Calculated properties

At the DFT (r2SCAN) level, the (1 0 0) surface plane of aragonite-type BaCO3 (terminated by CO3 over 2 Ba) shows a calculated forbidden gap width at the crystal surface of 4.56 eV.

At the r2SCAN and HSE06 level, GaMoSbO6 (space group P42nm, #102) (remark: signs depend on the cell's orientation) shows a piezoelectric strain tensor component d15 of 0.3 pC/N, a piezoelectric strain tensor component d31 of 0.0 pC/N and a piezoelectric strain tensor component d33 of 0.0 pC/N.

At the DFT (r2SCAN) level, VNi12Cu3 (space group P4/mmm, #123) shows a V 3d PDOS at E_F (states/eV/V atom) of 0.92, a Ni 3d PDOS at E_F (states/eV/Ni atom) of 0.84 and a Cu 3d PDOS at E_F (states/eV/Cu atom) of 0.29.

According to DFT (r2SCAN), MgHf4TiNi6 (space group Imm2) (-1% biaxial strain in the (001) plane) has a density of electronic states g(E) within roughly 0.4 eV on either side of the Fermi level of 0.700 states/eV per atom, a strain energy of 1.970 meV per atom and a direction-averaged in-plane stress σ_ip (positive for tension) of -1.943 GPa.

According to DFT-LDA, YZn2Ge (space group P4/mmm, #123) (+0.8% biaxial strain in the (001) plane) has a lowest zone-centre optic mode frequency (negative when imaginary) of 83.00 cm⁻¹.

At the r2SCAN with spin–orbit coupling level, CaCo2In3 (space group Cmcm) shows a m_orb(Co) for M ∥ c of 0.084 Bohr magnetons and a μ_orb of Co (spins ∥ a) of 0.088 Bohr magnetons.

At the DFT (r2SCAN) level, La2Ni4InSb3 (space group P-4m2) shows a resistivity × MFP, worst axis of 24.9 ×10⁻¹⁶ Ω m².

According to PBEsol+U, BaMn2P2 (space group I4/mmm) has an optical dielectric constant of 11.4, an ε_ionic of 13.5, an optical refractive index of 3.38, a birefringence of 0.039, a reflectivity below the band gap of 0.295 and an electronic polarizability of 20.2 Å³ per formula unit.

According to SevenNet-l3i5+D3(BJ) (machine-learned potential), ScAl2CNO (space group R-3m, #166) (-3% uniaxial strain along [11-20]) has a volume of 10.9 A^3/atom.

According to DFT (r2SCAN), Hf4GeSiC2 (space group P-6m2) has a Hf–C nearest-neighbor distance of 2.27 Å, a Hf–Si nearest-neighbor distance of 2.80 Å and a Hf–Ge nearest-neighbor distance of 2.84 Å.

At the DFT (r2SCAN) level, Rb3Pa2H2O5 (space group I4/mmm) shows a 400–700 nm absorption cross section per volume of a sphere in water in the small-particle limit of 0.15 μm²/μm³ and a 700–1350 nm absorption cross section per volume of a sphere in water in the small-particle limit of 0.20 μm²/μm³.

At the DFT (r2SCAN) level, Sc2MgHf (space group P4/mmm, #123) shows a Sc 3d PDOS at E_F (states/eV/Sc atom) of 1.01 and a Hf 5d PDOS at E_F (states/eV/Hf atom) of 0.89.